DFT results

DFT (LDA) run on BiAsSe2Te, freestanding sheet, bilayer, one layer rotated by 180°, Te directly above Bi finished: binding energy of the two layers = 0.266 J/m²
DFT (LDA) run on PbI2, freestanding sheet, bilayer, parallel stacking, I over I finished: binding energy of the two layers = 0.063 J/m²
PET-MAD-S 1.6+D3(BJ) (machine-learned potential) run on HfS2, sheet, two layers, turned 180°, S over S finished: binding energy of the two layers = 0.225 J/m²
rev-vdW-DF2 run on MoTe2, sheet, two layers, turned 180°, Te over Te finished: binding energy of the two layers = 0.213 J/m²
PET-OMat-S+D3(BJ) (machine-learned potential) run on WSSe, freestanding sheet, bilayer, one layer rotated by 180°, Se directly above W finished: binding energy of the two layers = 0.549 J/m²
DFT (LDA) run on MoSe2, freestanding sheet, double layer, 180° relative rotation, Se facing a hollow of the other layer finished: binding energy of the two layers = 0.169 J/m²
rev-vdW-DF2 run on WO2, freestanding sheet, bilayer, 0° twist, O at the hollow site finished: binding energy of the two layers = 0.300 J/m²
PET-OMAD-S+D3(BJ) (machine-learned potential) run on InSe, freestanding sheet, bilayer, parallel stacking, Se over Se finished: binding energy of the two layers = 0.318 J/m²
r2SCAN+D3(BJ) run on PbHgTe2, sheet, two layers, turned 180°, Te over Te finished: binding energy of the two layers = 0.145 J/m²
revTPSS run on C, sheet, two layers, parallel, C over C (remark: doubtful: it includes the strain energy of another functional's geometry) finished: binding energy of the two layers = -0.072 J/m²
rev-vdW-DF2 run on MoSSe, freestanding sheet, bilayer, 0° twist, S at the hollow site finished: binding energy of the two layers = 0.347 J/m²
MACE-MPA-0+D3(BJ) (machine-learned potential) run on Sb2Te3, freestanding sheet, bilayer, one layer rotated by 180°, Te directly above Sb finished: binding energy of the two layers = 0.475 J/m²
r2SCAN+D3(BJ) run on SnS2, freestanding sheet, bilayer, parallel stacking, S over S finished: binding energy of the two layers = 0.164 J/m²
PBE+D3(BJ) run on ZrSSe, freestanding sheet, bilayer, one layer rotated by 180°, S directly above Se finished: binding energy of the two layers = 0.276 J/m²
rev-vdW-DF2 run on BN, sheet, two layers, parallel, N over N finished: binding energy of the two layers = 0.246 J/m²
DFT (LDA) run on BiSbSe2Te, freestanding sheet, two monolayers stacked with a 180° twist, selenium above selenium finished: binding energy of the two layers = 0.108 J/m²